crystal  space group  case  method  remark  result
rhombohedral Tl$_{2}$AgCo$_{3}$F$_{12}$  R$\bar{3}$m  -  r2SCAN+U shifted to the HSE06 gap  -  calculated onset above band gap 0.04 eV; onset of direct absorption at 10 per μm 2.73 eV; direct absorption at 589 nm 0.00 per μm; efficiency of an ideal solar cell 0.5 μm thick by direct absorption 8.4 %
tetragonal Sc$_{2}$TaNiOs$_{4}$B$_{2}$  P4/mbm  -  DFT (r2SCAN)  -  shear modulus 138 GPa; Young's modulus 350 GPa
ZrNbNiP  P21/m  -  DFT (r2SCAN)  -  quadrupole coupling size (Nb) 25.9 MHz; highest NQR line (Nb) 4.31 MHz; field gradient Vzz (Ni) 0.79 ×10²¹ V/m²; field gradient's asymmetry (Ni) 0.86; quadrupole coupling size (Ni) 3.10 MHz; highest NQR line (Ni) 1.73 MHz
trigonal Sc$_{3}$SbSe$_{2}$  P$\bar{3}$m1  -  DFT (r2SCAN)  -  volume 22.0 Å³/atom
orthorhombic BaCaMgAs$_{2}$  Cmc2$_{1}$  holes in the valence band  HSE06 + spin-orbit coupling  -  Seebeck coefficient at 600 K (doping 1e+18 per cm³) 508 μV/K; Seebeck coefficient at 600 K (doping 1e+19 per cm³) 313 μV/K; Seebeck coefficient at 600 K (doping 1e+20 per cm³) 147 μV/K; Seebeck coefficient at 600 K (doping 1e+21 per cm³) 55 μV/K
Ba(AsF6)F  P-1  -  r2SCAN shifted to the HSE06 gap  -  refractive index at 589 nm (at 22° from b) 1.47; refractive index at 589 nm (at 48° from a) 1.49; refractive index at 589 nm (at 42° from a) 1.50
trigonal TiMoAs$_{2}$  P$\bar{3}$m1  -  DFT (r2SCAN)  -  unscreened plasma energy of free electrons 3.06 eV; least unscreened plasma energy over polarisations 2.86 eV; lowest plasmon 20.62 eV; plasmonic quality −ε1/ε2 at 633 nm 0.07; sunlight absorbed by an opaque piece 43 %; daylight through a 10 nm film 24 %
orthorhombic Fr$_{4}$BiAsN$_{4}$  Fmm2  -  hybrid DFT (HSE06)  -  calculated smallest direct gap 0.702 eV
Ti2GaN  P63/mmc  Ta substituting for Ti, 1 in 16  N12  doubtful: it includes the strain energy of another functional's geometry  substitution energy 0.94 eV
WSeS  P-3m1  (0001) surface, ending in S over W, S and Se  r2SCAN+rVV10  -  cleavage energy 23.9 meV/Å²; tensile surface stress averaged over directions 0.0 N/m
CsSe4S5  P-1  -  DFT (PBEsol)  -  bulk modulus 11 GPa
rhombohedral RuZrNbN$_{2}$  R3m  -3% [0001] uniaxial strain  MACE-MPA-0 (machine-learned potential)  -  volume 12.3 Å³/atom
orthorhombic Cu$_{7}$Ag  Cmmm  -  DFT (r2SCAN)  -  absorption of a small sphere in water (400 to 700 nm) 29 μm²/μm³; absorption of a small sphere in water (700 to 1350 nm) 1.0 μm²/μm³
stannite-type Cu$_{2}$HgGeTe$_{4}$  -  (001)-oriented surface  the study of adsorption in HSE06 (starting from r2SCAN's structures)  -  adsorption energy of H by HSE06 1.15 eV
monoclinic LaNiGa  P2$_{1}$/c  -  DFT (r2SCAN)  -  quadrupole coupling size (Ni) 37.1 MHz; highest NQR line (Ni) 18.6 MHz; field gradient Vzz (Ga) -8.44 ×10²¹ V/m²; field gradient's asymmetry (Ga) 0.67; quadrupole coupling size (Ga) 34.9 MHz; highest NQR line (Ga) 18.7 MHz
triclinic C$_{10}$H$_{2}$F$_{4}$O$_{2}$Se  P$\bar{1}$  -  r2SCANh  -  calculated smallest direct gap 3.968 eV